Calculated properties

We ran r2SCAN+rVV10 on Gd(NO3)(OH)2 (P2_1) and found that its cell volume V (Z = 2) is 176.2 Å³ and its volume per atom is 9.790 Å³.
We ran DFT (PBEsol) on MgCdZn2 (I-4m2) and found that its volume of the unit cell is 139.0 Å³, its number of atoms in the cell is 8 and its volume per atom is 17.38 Å³.
We ran r2SCAN meta-GGA on Tc2N (P63/mmc) and found that its unit-cell volume (6 atoms) is 66.78 Å³.
When LiSbTe2 (P4/mmm) is calculated with PET-OMat-S (machine-learned potential), the unit-cell volume (4 atoms) is 114.2 Å³.
We ran DFT-LDA on rock-salt cadmium sulphide (Fm-3m) and found that its unit cell volume (8 atoms) is 156.0 Å³.
We ran rVV10 on W2SnSe4Te2 (P3m1) and found that its unit-cell volume (9 atoms) is 226.1 Å³.
When TiLi2 (P6/mmm) is calculated with DFT-LDA, the cell volume V (3 atoms) is 46.38 Å³ and the volume per atom is 15.46 Å³.
When TlBiSeTe (R3m) is calculated with PET-OMat-S (machine-learned potential), the unit-cell volume (hexagonal axes, 12 atoms) is 404.4 Å³.
When BaTiRuO6 (P-31m) is calculated with SevenNet-0 (machine-learned potential), the cell volume V is 278.8 Å³ and the number of formula units Z is 2.
We ran AM05 on CdZn3Se2Te2 (Pm) and found that its volume of the conventional unit cell (8 atoms) is 219.3 Å³ and its volume per atom is 27.42 Å³.
When CsAgPuCl5 (C2/c) is calculated with r2SCAN+rVV10, the cell volume V is 1037 Å³ and the number of formula units Z is 4.
We ran r2SCAN+rVV10 on Na4TiS4 (I-42m) and found that its unit-cell volume is 478.3 Å³ and its number of atoms in the cell is 18.
We ran r2SCAN meta-GGA on IrGaSi (Cmce) and found that its cell volume V is 719.0 Å³, its number of atoms in the cell is 48 and its volume per atom is 14.98 Å³.
We ran r2SCAN meta-GGA on defect chalcopyrite mercury gallium telluride and found that its unit cell volume is 457.8 Å³ and its number of formula units Z is 2.
When MoSSe (Cm) is calculated with MACE-MPA-0+D3(BJ) (machine-learned potential), the volume of the conventional unit cell is 226.4 Å³ and the number of formula units Z is 4.
We ran MS1 on Sr2Ca2Sb2Te (I4/mmm) and found that its cell volume V (Z = 2) is 555.2 Å³ and its volume per atom is 39.66 Å³.
We ran PET-OMAD-S (machine-learned potential) on Rb2NaP (P6_3/mmc) and found that its volume of the unit cell (8 atoms) is 264.6 Å³.
When AlBN2 (P3m1) is calculated with LAK, the volume of the conventional unit cell (4 atoms) is 33.20 Å³ and the volume per atom is 8.299 Å³.
We ran DFT (PBEsol) on NaLaRu2O6 (P4/mmm) and found that its cell volume V is 117.4 Å³, its number of formula units Z is 1 and its volume per atom is 11.74 Å³.
When Sc2Hf3 (Cmcm) is calculated with r2SCAN meta-GGA, the volume of the conventional unit cell (20 atoms) is 462.8 Å³ and the volume per atom is 23.14 Å³.
We ran HSE06 hybrid DFT on TaWCo4 (P-3m1) and found that its volume of the conventional unit cell (Z = 2) is 143.4 Å³.
We ran r2SCAN0 on Bi4GeTe7 (P-3m1) and found that its conventional cell volume is 412.9 Å³, its number of formula units Z is 1 and its volume per atom is 34.41 Å³.
When YbRuB4 (Pbam) is calculated with r2SCAN meta-GGA, the unit cell volume (24 atoms) is 237.4 Å³ and the volume per atom is 9.890 Å³.
When LaMn2Al2C (P4/mmm) is calculated with HSE06 hybrid DFT (remark: doubtful), the cell volume V (Z = 1) is 101.6 Å³.
We ran PET-OMat-S (machine-learned potential) on Pb2MgSn2S5 (R-3m) and found that its cell volume V (hexagonal axes, 30 atoms) is 731.0 Å³.
When Sr4SnS5 (I4/m) is calculated with r2SCAN meta-GGA, the cell volume (20 atoms) is 542.9 Å³ and the volume per atom is 27.15 Å³.
We ran rVV10 on AlPSiS (P3m1) and found that its unit cell volume is 86.70 Å³ and its number of formula units Z is 1.
We ran DFT-LDA on Y2VPO8 (I-4m2) and found that its cell volume is 290.4 Å³ and its number of formula units Z is 2.
We ran PET-OMAD-S (machine-learned potential) on In6P3As2Sb (P3m1) and found that its cell volume V (12 atoms) is 332.9 Å³.
We ran DFT (PBE) on Ta2ZrN3 (P-6) and found that its cell volume V is 72.80 Å³ and its number of atoms in the cell is 6.
When Sc2AsTe (R-3m) is calculated with r2SCAN meta-GGA, the cell volume V (hexagonal axes) is 275.2 Å³ and the number of atoms in the cell is 12.
When CdHgZn4S6 (P3m1) is calculated with r2SCAN meta-GGA, the cell volume V is 257.4 Å³ and the number of formula units Z is 1.